Calculated properties

When zirconium(IV) fluoride (ZrF₄) in P2₁/c, monoclinic is calculated with DFT-r2SCAN, the rms vibrational amplitude of zirconium along a single axis at T = 0 K is 0.032 Å and the rms vibrational amplitude of fluorine along a single axis at T = 0 K is 0.060 Å.
When a (101)-oriented surface of Y₆Ru₂In in Immm, orthorhombic (top layer a half-occupied layer of In, then Ru) is calculated with DFT-r2SCAN, the surface energy per unit area is 1.12 J/m^2.
We ran r2SCAN+rVV10 on Gd₂O₂BrCl in P4mm, tetragonal and found that its average volume per atom is 18.4 Å^3/atom.
We ran DFT-r2SCAN on CaZnSi₂O₆ clinopyroxene and found that its EFG tensor eigenvalue Vzz for Ca is 4.10 ×10²¹ V/m², its EFG asymmetry parameter η at the Ca site is 0.79, its abs(CQ) for Ca is 4.05 MHz, its Ca NQR frequency ν_NQR (highest line) is 0.809 MHz, its EFG tensor eigenvalue Vzz for Zn is -1.31 ×10²¹ V/m² and its EFG asymmetry parameter η at the Zn site is 0.78.
We ran DFT-r2SCAN on SrGa3(BO3)4 in R32 and found that its bulk modulus K is 169 GPa.
When La4NiIn3 in Pmm2 is calculated with HSE12s, the near-Fermi-level density of states (DOS, window half-width ≈ 0.2 eV) is 0.682 states/eV per atom.
When mobile holes (h⁺) in anti-PbCl2-type dicesium sulfide is calculated with HSE06+SOC, the 600 K Seebeck coefficient when doped to 1e+18 carriers per cubic centimeter is 756 μV/K, the 600 K Seebeck coefficient when doped to 1e+19 carriers per cubic centimeter is 558 μV/K, the 600 K Seebeck coefficient when doped to 1e+20 carriers per cubic centimeter is 360 μV/K and the 600 K Seebeck coefficient when doped to 1e+21 carriers per cubic centimeter is 171 μV/K.
We ran DFT-r2SCAN on BaPd₃F₉ in C222₁, orthorhombic and found that its electron effective mass along [100] is 25 m0.